{"compound": "tetragonal aluminum telluride", "space_group": "I-42d", "method": "DD-RSH-CAM", "theoretical Eg (DD-RSH-CAM) [eV]": 4.86, "measured": "Al2Te3 (phase not stated): band gap = 2.4 eV"}